First-principles data

HfPdAgAl (F-43m, No. 216)
functional: r2SCAN meta-GGA
DOS(EF) (with SOC): 0.37 per eV per atom

Sr2AuSn (P4/mmm, No. 123)
functional: r2SCAN meta-GGA
DOS(EF) (with SOC): 0.45 per eV per atom

SrCuSn6 (P4/mmm, No. 123)
functional: r2SCAN meta-GGA
DOS(EF) (with SOC): 0.45 per eV per atom

IrO2 (Pa-3)
functional: r2SCAN meta-GGA
DOS(EF) (with SOC): 0.60 per eV per atom
atomisation energy per atom including spin-orbit effects: 4.92 eV per atom
measured: IrO2 (tetragonal, P42/mnm): cohesive energy = 4.6736 eV per atom (0 K)

Ti2NiPtCu2Al2 (P-4m2)
functional: r2SCAN meta-GGA
DOS(EF) (with SOC): 0.41 per eV per atom
atomisation energy per atom including spin-orbit effects: 4.88 eV per atom

CaLaIr2Zn (Imm2)
functional: r2SCAN meta-GGA
DOS(EF) (with SOC): 0.45 per eV per atom
atomisation energy per atom including spin-orbit effects: 4.65 eV per atom

HfCuGa2 (P4/mmm, No. 123)
functional: r2SCAN meta-GGA
DOS(EF) (with SOC): 0.29 per eV per atom

Ba3Ag2Au3 (Cmcm, No. 63)
functional: r2SCAN meta-GGA
DOS(EF) (with SOC): 0.41 per eV per atom

Pd4SnGe3 (Pm, No. 6)
functional: r2SCAN meta-GGA
DOS(EF) (with SOC): 0.27 per eV per atom

Sr2Ir2Al (C2/c, No. 15)
functional: r2SCAN meta-GGA
DOS(EF) (with SOC): 0.49 per eV per atom

YSc6Te8 (Fm-3m, No. 225)
functional: r²SCAN+rVV10
DOS(EF) (with SOC): 0.54 per eV per atom

La5Au2C2 (Pbam)
functional: r2SCAN meta-GGA
DOS(EF) (with SOC): 0.76 per eV per atom

Ru4Ir3 (P6_3/m, No. 176)
functional: r2SCAN meta-GGA
DOS(EF) (with SOC): 0.79 per eV per atom
atomisation energy per atom including spin-orbit effects: 6.27 eV per atom

CoNi2Pt8 (C2/m, No. 12)
functional: r2SCAN meta-GGA
DOS(EF) (with SOC): 0.97 per eV per atom
atomisation energy per atom including spin-orbit effects: 5.08 eV per atom

Pd2Cu2Ag2Au (C2/m, No. 12)
functional: r2SCAN meta-GGA
DOS(EF) (with SOC): 0.28 per eV per atom

Y2Rh3Sn5 (Cmc2_1, No. 36)
functional: r2SCAN meta-GGA
DOS(EF) (with SOC): 0.40 per eV per atom

Hf3CoPd2Al3 (P-62m, No. 189)
functional: r2SCAN meta-GGA
DOS(EF) (with SOC): 0.61 per eV per atom

TlAuS (Pmma, No. 51)
functional: r²SCAN+rVV10
DOS(EF) (with SOC): 0.01 per eV per atom

MgPt4Zn2Ge (P4/mmm)
functional: r2SCAN meta-GGA
DOS(EF) (with SOC): 0.24 per eV per atom

Sr2Mg3GaSn4 (P-4m2)
functional: r2SCAN meta-GGA
DOS(EF) (with SOC): 0.23 per eV per atom

Fr4NaCd3F12 (Im-3m)
functional: r2SCAN meta-GGA
DOS(EF) (with SOC): 0.36 per eV per atom

MgPt2Ag (P4/mmm, No. 123)
functional: r2SCAN meta-GGA
DOS(EF) (with SOC): 0.46 per eV per atom

CrRh5Pt6 (Immm, No. 71)
functional: r2SCAN meta-GGA
DOS(EF) (with SOC): 1.29 per eV per atom
atomisation energy per atom including spin-orbit effects: 5.17 eV per atom

ScNi4Sn (F-43m)
functional: r2SCAN meta-GGA
DOS(EF) (with SOC): 0.73 per eV per atom